First-principles data

When the (010) face of orthorhombic HoCo2Ga3 in Cmcm, No. 63 is calculated with r2SCAN (remark: on (010), N next to Ga and Ho, H to Co and Ho), the r2SCAN dissociative adsorption energy of NH3 (adjacent fragments) is -1.44 eV.